DFT results

According to TM, a neutral Co vacancy (V_{Co}) in PtCoNb2 (No. 123) (32-atom cell) has an average DOS within approximately ±0.4 eV of the Fermi level of 0.844 states/eV per atom, a spin polarization ratio near the Fermi energy of -0.34 %, a total spin moment ms of the cell of 1.678 μB and a largest atomic spin magnetic moment of 1.043 μB. At the HSE12 level, C54 titanium disilicide shows an average DOS within approximately ±0.4 eV of the Fermi level of 0.251 states/eV per atom. At the LDA level, a substitutional Sn impurity at the Al site (Sn_{Al}) in AlGaNiRu (No. 47) (25% Sn) shows an average DOS within approximately ±0.4 eV of the Fermi level of 0.414 states/eV per atom. At the PBEsol level, neutral antisite Mo on the Zr sublattice (Mo_{Zr}) (site 1 of 2) in MoTaZr2C4 (No. 1) (32-atom cell) shows an average DOS within approximately ±0.4 eV of the Fermi level of 0.337 states/eV per atom. At the HISS level, BaCuCrAs2 (I-4m2) (spins parallel) shows an average DOS within approximately ±0.4 eV of the Fermi level of 0.258 states/eV per atom, a spin polarization ratio near the Fermi energy of 98.05 % and a largest atomic spin magnetic moment of 3.511 μB. According to LDA, Cu substituting for Ni (site 1 of 5) in Fe3CoNi12 (P4/mmm) (4.17% Cu) has an average DOS within approximately ±0.4 eV of the Fermi level of 1.151 states/eV per atom, a spin polarization ratio near the Fermi energy of -62.74 %, a total spin moment ms of the cell of 33.82 μB and a largest atomic spin magnetic moment of 2.757 μB. According to TASK, SrEu2Ag6Si6 (Fmmm) has an average DOS within approximately ±0.4 eV of the Fermi level of 0.956 states/eV per atom, a spin polarization ratio near the Fermi energy of 74.71 % and a largest atomic spin magnetic moment of 6.457 μB. At the r2SCAN+D3(BJ) level, Pt4S2Se5Te (No. 156) (+1.5% biaxial strain in the (0001) plane) shows an average DOS within approximately ±0.4 eV of the Fermi level of 0.261 states/eV per atom, a strain energy per atom of 4.894 meV atom⁻¹ and an average in-plane stress (tensile positive) of 2.537 GPa. According to r2SCAN+SOC, a substitutional Na impurity at the Zr site (Na_{Zr}) (8-fold site) in CuZr5Sb3 (No. 193) (1 in 20) has an average DOS within approximately ±0.4 eV of the Fermi level of 0.527 states/eV per atom. According to PBEsol, TiZr3Hf2N6 (No. 189) has an average DOS within approximately ±0.4 eV of the Fermi level of 0.298 states/eV per atom, a Voigt–Reuss–Hill shear modulus of 160.3 GPa, a polycrystalline Young's modulus (Hill) of 401.3 GPa, a second-order elastic constant C11 of 515.7 GPa, a second-order elastic constant C12 of 151.8 GPa and a second-order elastic constant C13 of 132.8 GPa. According to PBEsol, Pd substituting for Ta (6-fold site) in Ta4AlC3 (P63/mmc) (3.12% Pd) has an average DOS within approximately ±0.4 eV of the Fermi level of 0.309 states/eV per atom. At the optB88-vdW level, Pt8In2P (Cmmm) shows an average DOS within approximately ±0.4 eV of the Fermi level of 0.463 states/eV per atom. According to HSEsol, a substitutional Sn impurity at the Al site (Sn_{Al}) (7-fold site) in Al7Ag2Mg3 (No. 166) (1 in 28) (remark: doubtful) has an average DOS within approximately ±0.4 eV of the Fermi level of 0.274 states/eV per atom. According to r²SCAN, ordered BaGa1.5Al0.5 (No. 69) has an average DOS within approximately ±0.4 eV of the Fermi level of 0.554 states/eV per atom. According to PBEsol, Fe3C (Pnma) (remark: doubtful) has an average DOS within approximately ±0.4 eV of the Fermi level of 0.985 states/eV per atom. At the SG4 level, AlAg4Cu4 (No. 8) shows an average DOS within approximately ±0.4 eV of the Fermi level of 0.313 states/eV per atom.